1. KMnI$_{4}$ (R-3): DFT (PBE) net magnetic moment 0.67 μB/atom
2. Ca$_{9}$Ge (P-31m): DFT (r2SCAN) net magnetic moment 0.21 μB/atom
3. Li2Br3(ClO4) (P2): r2SCAN+rVV10 density 2.88 g/cm³, energy above competing phases 102 meV/atom, cohesive energy 2.74 eV/atom
4. Nb$_{2}$C (P-3m1): DFT (PBEsol) density 7.926 g/cm³, mean distance to the nearest neighbour 2.180 Å, lattice constant a 3.110 Å, lattice constant c 4.947 Å, mean distance from Nb to its 3 nearest neighbours 2.180 Å; vs experiment: density 7.86 g/cm³ (Mo2C type, pycnometer), a = 3.128, c = 4.974 Å (Mo2C type, pseudohexagonal)
5. Ta$_{2}$AgAl$_{5}$ (P4/mmm): EAM (force field) elastic constant C11 115.2 GPa, elastic constant C12 164.0 GPa, elastic constant C13 91.41 GPa, elastic constant C33 100.8 GPa, elastic constant C44 34.40 GPa
6. ZrGeO$_{4}$ (Cmmm), at 4.5 GPa: GW (G0W0 from PBE) calculated band gap 2.94 eV
7. MnO$_{2}$ (Pbcn): hybrid DFT (HSE06) calculated band gap 2.30 eV; vs experiment: MnO2 (β): band gap 0.26 eV (thermal gap from intrinsic conduction, intrinsic conductivity vs temperature)
8. Ru$_{2}$GeSi (P4/mmm): MACE-MPA-0 (machine-learned potential) lowest optical phonon at the zone centre (negative if imaginary) 97.21 cm⁻¹
9. cubic AlF$_{3}$, neutral vacancy on the F sublattice, 32-atom cell: DFT (PBEsol) net spin moment of the cell 1 μB, largest spin moment on one atom 0.076 μB
10. Zn3SbBr3 (Pmm2): hybrid DFT (HSE06) calculated band gap 1.49 eV
11. CoNi(10-10) (R-3m), 3.5 Å film: DFT (PBEsol) work function 4.78 eV
12. BiSbSe$_{2}$Te, 2D sheet, -2% biaxial strain in its plane: DFT (PBEsol) electron affinity 4.47 eV
13. CsKV$_{2}$Cl$_{6}$ (P-6m2): r2SCAN+U density 3.02 g/cm³, energy above competing phases 6 meV/atom
14. beta-GaSe (P6$_{3}$/mmc), 2D sheet, 3 layers: PBE+D3(BJ) surface electron affinity 4.04 eV; vs experiment: GaSe (phase not stated): surface electron affinity 3.35 eV
15. Li$_{2}$PtH$_{2}$ (I4/mmm): r2SCAN+D4 formation energy -0.56 eV/atom
16. zinc-blende CdTe (F-43m), +0.5% biaxial strain in the (001) plane: mBJ mean electron effective mass 0.14 m_e; vs experiment: unstrained CdTe (F-43m): electron mass 0.11 m_e (density-of-states)